Computed values

| Compound | Symmetry | Theory | Density of states at the Fermi level [per eV per atom] |
|---|---|---|---|
| La8Bi3Sb3 | C2 | r2SCAN+rVV10 | 1.03 |
| Li8InO6 | R-3 | DFT-r2SCAN | 0.46 |
| tetragonal CoNiZnAl | P4mm, tetragonal | DFT-r2SCAN | 0.30 |
| hexagonal Sc5HfGa3 | P6_3/mcm, hexagonal | DFT-r2SCAN | 0.78 |
| rhombohedral CaNi2Pt | R-3m, rhombohedral | DFT-r2SCAN | 0.58 |
| VPd5Au2 | Pbam | DFT-r2SCAN | 0.52 |
| tetragonal Y3ScRu4 | P4/mmm, tetragonal | DFT-r2SCAN | 0.67 |
| La2Pd5Pt5 | Pmmm | DFT-r2SCAN | 0.74 |
| orthorhombic Zr3Rh5 | Cmmm, orthorhombic | DFT-r2SCAN | 0.40 |
| Ca8Sb5As | I-4 | r2SCAN+rVV10 | 0.67 |
| orthorhombic La2MgRu | Cmcm, orthorhombic | r2SCAN+rVV10 | 0.72 |
| monoclinic Rb3Na2US6 | C2/m, monoclinic | r2SCAN+rVV10 | 0.79 |
| hexagonal CsScCl3 | P6_3/mmc, hexagonal | r2SCAN+rVV10 | 0.34 |
| Mg3Pd2Al7 | R-3m | DFT-r2SCAN | 0.37 |
| trigonal Ba3YNb2O9 | P-3m1, trigonal | DFT-r2SCAN | 0.17 |
| rhombohedral K3Pa3PuTe8 | R-3m, rhombohedral | r2SCAN+rVV10 | 0.62 |
| orthorhombic CaMgPtGa2 | Imm2, orthorhombic | DFT-r2SCAN | 0.51 |
| monoclinic Pd2Au5Zn5 | C2/m, monoclinic | DFT-r2SCAN | 0.27 |
| tetragonal Ni5Zn2Ge | I4/mmm, tetragonal | DFT-r2SCAN | 0.53 |
| monoclinic Sr2Ag3Al | Cm, monoclinic | DFT-r2SCAN | 0.61 |
| Hf4Mn7Ge6 | Im-3m | DFT-r2SCAN | 0.50 |
| orthorhombic HgZn2O3 | Fdd2, orthorhombic | DFT-r2SCAN | 0.005 |
| Co4Al5Si | C2/m | DFT-r2SCAN | 0.54 |
| tetragonal GdNi2Si2 | I4/mmm, tetragonal | DFT-r2SCAN | 0.64 |